Calculated properties

Crystal	Symmetry	Functional	Remark	Result
ScInTe2	R-3m	SCAN	-	cell volume V (hexagonal axes, Z = 3) 370.7 Å³
fluorite-type strontium chloride	Fm-3m, cubic	mBEEF	-	cell volume V 352.9 Å³; number of formula units Z 4; volume per atom 29.41 Å³
AlFe3Si2	P-3m1, trigonal	DFT (r2SCAN)	-	cell volume V (6 atoms) 62.88 Å³; volume per atom 10.48 Å³
Sn2CuAu	Imm2, orthorhombic	DFT (PBE)	-	cell volume V (Z = 4) 352.7 Å³
In5P2As3	I-4m2, tetragonal	DFT (r2SCAN)	-	cell volume V (20 atoms) 547.4 Å³
lanthanum fluoride (LaF3)	Pmmn, orthorhombic	DFT (PBEsol)	-	cell volume V 103.5 Å³; number of atoms in the cell 8; volume per atom 12.94 Å³
Ba3MoO6	C2/m	DFT (PBEsol)	-	cell volume V 332.5 Å³; number of formula units Z 2
FeCoLa2Si4	Amm2, orthorhombic	PET-OMat-S (machine-learned potential)	-	cell volume V 286.7 Å³; number of atoms in the cell 16
PdRh4Nb5	P4/mmm, tetragonal	DFT (r2SCAN)	-	cell volume V 157.3 Å³; number of atoms in the cell 10; volume per atom 15.73 Å³
CrMoN2	R-3m	DFT (PBEsol)	not the ground state	cell volume V (hexagonal axes, 12 atoms) 111.0 Å³
Cd2Li2KCsO4	Cm, monoclinic	DFT (r2SCAN)	-	cell volume V 329.3 Å³; number of formula units Z 2
iron digermanide (FeGe2)	Fmmm, orthorhombic	DFT (r2SCAN)	-	cell volume V (Z = 8) 343.3 Å³
GaZnAu2Y4	R-3m, rhombohedral	DFT (r2SCAN)	-	cell volume V (hexagonal axes) 553.9 Å³; number of atoms in the cell 24
GaInSc2O6	R3, rhombohedral	DFT (PBEsol)	-	cell volume V (hexagonal axes) 343.8 Å³; number of formula units Z 3
Ag2InYBa2S2Se4	C2/m, monoclinic	DFT (PBEsol)	-	cell volume V 590.0 Å³; number of formula units Z 2
GaAu2Mg	Fm-3m, cubic	DFT (PBEsol)	-	cell volume V (16 atoms) 269.2 Å³
MgNi4Ge	P-6m2, hexagonal	DFT (PBEsol)	-	cell volume V (Z = 1) 70.41 Å³
Al3FeZr2	R-3m, rhombohedral	DFT (r2SCAN)	-	cell volume V (hexagonal axes) 305.3 Å³; number of formula units Z 3; volume per atom 16.96 Å³
AlGaNSb	R3m, rhombohedral	rev-vdW-DF2	-	cell volume V (hexagonal axes, 12 atoms) 223.0 Å³; volume per atom 18.58 Å³
PdTi2Si2	P4/mbm, tetragonal	DFT (PBEsol)	-	cell volume V (10 atoms) 144.8 Å³; volume per atom 14.48 Å³
simple cubic bismuth	Pm-3m, cubic	vdW-DF	-	cell volume V 37.51 Å³; number of atoms in the cell 1
perovskite potassium vanadium trifluoride	Pm-3m, cubic	DFT (r2SCAN)	not the ground state	cell volume V 70.50 Å³; number of atoms in the cell 5; volume per atom 14.10 Å³
Cu3K2CsAs2	R-3m, rhombohedral	PET-OMat-S (machine-learned potential)	-	cell volume V (hexagonal axes, 24 atoms) 641.9 Å³; volume per atom 26.75 Å³
RbTlHgS2	P2/c	hybrid DFT (HSE06)	-	cell volume V 392.6 Å³; number of atoms in the cell 10; volume per atom 39.26 Å³
Co3NbSi4	R3, rhombohedral	DFT (PBEsol)	-	cell volume V (hexagonal axes) 290.7 Å³; number of formula units Z 3
NiFeMn	P3m1, trigonal	DFT (PBEsol)	-	cell volume V (3 atoms) 30.53 Å³
SnCaS3	R3m, rhombohedral	DFT (PBE)	-	cell volume V (hexagonal axes, 15 atoms) 348.3 Å³; volume per atom 23.22 Å³
Cu3Au-type InLa3	-	DFT (r2SCAN)	-	cell volume V (4 atoms) 130.9 Å³
GaInO2	R3m, rhombohedral	HSE06+D3	-	cell volume V (hexagonal axes) 166.2 Å³; number of formula units Z 3; volume per atom 13.85 Å³
PbAuRa2	Fm-3m, cubic	DFT (r2SCAN)	-	cell volume V 627.7 Å³; number of atoms in the cell 16
KBi2	Fd-3m	DFT-LDA	-	cell volume V (24 atoms) 798.3 Å³; volume per atom 33.26 Å³
Mn8Rb2Se9	C2/m, monoclinic	DFT (PBE)	-	cell volume V 1164 Å³; number of formula units Z 2; volume per atom 30.62 Å³